1. ScAlCr$_2$O$_6$ (space group R3), at a temperature of 600 K: r2SCAN+U frequency at 50% cumulative lattice thermal conductivity 109 cm⁻¹, frequency at 90% cumulative lattice thermal conductivity 280 cm⁻¹
2. SnN$_2$ (space group Pa$\bar{3}$), at a temperature of 300 K: r2SCAN frequency at 50% cumulative lattice thermal conductivity 92 cm⁻¹, frequency at 90% cumulative lattice thermal conductivity 204 cm⁻¹
3. Na$_3$Gd(CO$_3$)$_3$ (space group Ama2), at a temperature of 300 K: r2SCAN frequency at 50% cumulative lattice thermal conductivity 48 cm⁻¹
4. defect chalcopyrite CdGa$_2$Se$_4$, at a temperature of 300 K: r2SCAN+rVV10 frequency at 50% cumulative lattice thermal conductivity 32 cm⁻¹, frequency at 90% cumulative lattice thermal conductivity 60 cm⁻¹
5. SiTe$_2$ (space group P2$_1$/c), at a temperature of 600 K: r2SCAN+rVV10 frequency at 50% cumulative lattice thermal conductivity 27 cm⁻¹, frequency at 90% cumulative lattice thermal conductivity 110 cm⁻¹
6. Ga$_2$AlAsTe$_3$ (space group Cm), at a temperature of 600 K: r2SCAN+rVV10 frequency at 50% cumulative lattice thermal conductivity 44 cm⁻¹, frequency at 90% cumulative lattice thermal conductivity 90 cm⁻¹
7. GeSe (space group R$\bar{3}$m), at a temperature of 600 K: r2SCAN+rVV10 frequency at 50% cumulative lattice thermal conductivity 46 cm⁻¹, frequency at 90% cumulative lattice thermal conductivity 102 cm⁻¹
8. CdAs$_2$ (space group P4$_1$2$_1$2), at a temperature of 600 K: r2SCAN+rVV10 frequency at 50% cumulative lattice thermal conductivity 25 cm⁻¹, frequency at 90% cumulative lattice thermal conductivity 82 cm⁻¹